At the r²SCAN level, Rb2K2F5 in Cmce, No. 64 shows an intraband plasma frequency of 0.38 eV, a Fermi-surface rms average of vF of 0.26 ×10⁵ m/s, a bulk resistivity × electron mean free path of 93.8 ×10⁻¹⁶ Ω m², a smallest intraband plasma frequency of 0.25 eV, a maximum plasma energy ħω_p of 0.48 eV and a ρλ along the most favorable axis of 64.9 ×10⁻¹⁶ Ω m². According to r2SCAN, against HSE06's band edges, a nitrogen self-interstitial (N_i) in MgGa2SiN4 in I-42m, No. 121 has a position of the defect's donor level below E_CBM of 2.32 eV, an acceptor energy level EA measured from the top of the valence band of 3.10 eV and a distance of the deepest charge transition level from the closer band edge of 1.87 eV. At the r²SCAN level, FrHgF4 in C2/c, No. 15 shows an E_above_hull of 0.0 meV atom⁻¹, a theoretical density of 6.66 g cm⁻³ and a formation energy per atom including spin-orbit coupling of -1.915 eV atom⁻¹. According to r2SCAN + spin-orbit coupling, FePS in P21/c (remark: The undoped crystal's own electrons and holes change the coefficient by 10 μV/K or more up to 10¹⁹ per cm³ at 600 K and up to 10²⁰ at 900 K, and the second set's often at heavier doping and lower temperature too. Those values, of which some even have their sign reversed, hang on the gap, and on giving electrons and holes the same relaxation time. r2SCAN usually makes a gap too narrow) has an intrinsic conductivity normalised by the scattering time τ along the axis of highest σ at 600 K of 0.023 ×10¹⁸ per Ω m s, an intrinsic conductivity normalised by the scattering time τ along the axis of highest σ at 900 K of 0.33 ×10¹⁸ per Ω m s, a relaxation-time-normalized conductivity at 600 K (undoped, second-highest principal value) of 0.019 ×10¹⁸ per Ω m s, a relaxation-time-normalized conductivity at 900 K (undoped, second-highest principal value) of 0.28 ×10¹⁸ per Ω m s, a smallest principal value of intrinsic σ/τ at 600 K of 0.014 ×10¹⁸ per Ω m s and a smallest principal value of intrinsic σ/τ at 900 K of 0.21 ×10¹⁸ per Ω m s. At the r²SCAN level, Pd4Au4In in I4/mmm shows a computed electronic band gap of 0.0 eV. According to r²SCAN, Cr2MnSi in Immm, No. 71 has a Cr 3d projected DOS at the Fermi level (states/eV per Cr atom) of 0.58, a Mn 3d projected DOS at the Fermi level (states/eV per Mn atom) of 1.09 and a Si 3p projected DOS at the Fermi level (states/eV per Si atom) of 0.046. According to r²SCAN, ordered CuSn0.5Si0.5As2 in I-4, No. 82 has a Cu 3d projected DOS at the Fermi level (states/eV per Cu atom) of 0.38, a Sn 5s projected DOS at the Fermi level (states/eV per Sn atom) of 0.018, a Sn 5p projected DOS at the Fermi level (states/eV per Sn atom) of 0.22, a Si 3p projected DOS at the Fermi level (states/eV per Si atom) of 0.085, an As 4s projected DOS at the Fermi level (states/eV per As atom) of 0.028 and an As 4p projected DOS at the Fermi level (states/eV per As atom) of 0.65. According to PET-OMAD-S (machine-learned potential), Ba2SrSO6 in Fm-3m has a Hill-averaged shear modulus GH of 64.38 GPa, a Young's modulus (Voigt–Reuss–Hill average) of 163.8 GPa, an elastic stiffness coefficient c11 of 221.1 GPa, an elastic stiffness coefficient c12 of 69.27 GPa, an elastic stiffness coefficient c44 of 57.67 GPa and a Poisson's ratio νH in the Hill approximation of 0.272. According to r²SCAN, Mg6Se5S in C2/m has a square root of the a-axis mean-square displacement of Mg at 298 K of 0.104 angstrom, a b-axis RMS displacement of Mg at 298 K of 0.104 angstrom, a u_rms,∥c(Mg, 298 K) of 0.105 angstrom, a square root of the a-axis mean-square displacement of Se at 298 K of 0.085 angstrom, a b-axis RMS displacement of Se at 298 K of 0.085 angstrom and a u_rms,∥c(Se, 298 K) of 0.086 angstrom. According to r²SCAN, Cu5Au6In in P2/m has an intraband plasma frequency of 7.66 eV, a Fermi-surface rms average of vF of 11.0 ×10⁵ m/s, a bulk resistivity × electron mean free path of 9.47 ×10⁻¹⁶ Ω m², a smallest intraband plasma frequency of 7.43 eV, a maximum plasma energy ħω_p of 7.78 eV and a ρλ along the most favorable axis of 9.18 ×10⁻¹⁶ Ω m². According to HSE06 + spin-orbit coupling, electrons in Ba5Bi2O2 in C2/m has a max. power factor/τ (T = 300 K) of 6.3 ×10¹⁰ W/(m K² s), a max. power factor/τ (T = 600 K) of 19 ×10¹⁰ W/(m K² s) and a max. power factor/τ (T = 900 K) of 32 ×10¹⁰ W/(m K² s). According to r2SCAN+U, GdGaTiO5 in Pbam has a mean atomic volume of 12 A^3/atom. According to HSE06, AgZn2WO6 in C2/m, No. 12 has a maximum absolute local magnetic moment on Ag (atomic-sphere integration) of 0.49 Bohr magnetons and a maximum absolute local magnetic moment on O (atomic-sphere integration) of 0.10 Bohr magnetons. At the LDA level, In2B4PSb5 in P3m1, No. 156 ((0001) biaxial strain, ε∥ = +1.5%, ε⊥ = 0) shows an electronic density of states near the Fermi level (within about 0.4 eV) of 0.348 states/eV per atom. At the r²SCAN level, La3Al2Sn3 in Cmcm, No. 63 shows a ρ × λ (worst axis) of 96.9 ×10⁻¹⁶ Ω m² and a current spin polarization of -37 %. According to r²SCAN, Cu5Ag2 in I4/mmm, No. 139 has a R(450 nm) of 63 %, a R(550 nm) of 69 %, a R(633 nm) of 79 % and a R(650 nm) of 81 %. According to r²SCAN, Mg6In5 in Cmmm, No. 65 has an unscreened intraband plasma energy of 6.42 eV, a minimum unscreened plasma energy over polarizations of 5.99 eV, a first (lowest) plasmon energy of 11.34 eV, a Q_LSP (−ε′/ε″) at 633 nm of 0.93, a solar absorptance of an opaque sample of 20 % and a visible transmittance T_vis at a film thickness of 10 nm of 14 %. In the lab, Na4CoO4 (P-1) shows a density of 2.87 g/cm³ (triclinic, directly measured, not X-ray density). According to r2SCAN+U, Na4CoO4 in P-1, No. 2 has an E_above_hull of 0.0 meV atom⁻¹ and a theoretical density of 2.94 g cm⁻³. At the CAM-B3LYP level, CdAlSbSe in R3m, No. 160 ((0001) plane strained biaxially by -1%) shows a frequency of the lowest Γ-point optical mode (negative values denote imaginary frequencies) of 51.62 cm-1. According to r2SCAN+rVV10 with HSE06 band edges, Fm-3m GeTe(100) on I4/mmm RbAgO(110) has an Ev(GeTe) - Ev(RbAgO) of 1.11 eV and an Ec(GeTe) - Ec(RbAgO) of -1.49 eV. At the r2SCAN+rVV10 level, BaCaMgTe3 in Cmcm, No. 63 shows a theoretical density of 4.74 g cm⁻³, a formation energy ΔEcp relative to the most competing phases of 24 meV atom⁻¹ and a cohesive energy per atom of 3.96 eV atom⁻¹. According to r2SCAN+rVV10 shifted to the HSE06 gap, Rb2ZrI4Br2 in I4/mmm, No. 139 has a n(E ⊥ c) at 589 nm of 2.24 and a refractive index along the c axis at 589 nm of 2.14. At the r²SCAN level, CaSc2O4 (calcium scandate) in Cmcm, No. 63 (at a temperature of 600 K) shows an upper cut-off frequency enclosing 50% of the integrated spectral thermal conductivity κ(ω) for 100 nm grains of 140 cm-1 and an upper cut-off frequency enclosing 90% of the integrated spectral thermal conductivity κ(ω) for 100 nm grains of 332 cm-1. At the r²SCAN level, TiNi5Ge in P4/mmm, No. 123 shows a ρ × λ (worst axis) of 34.4 ×10⁻¹⁶ Ω m².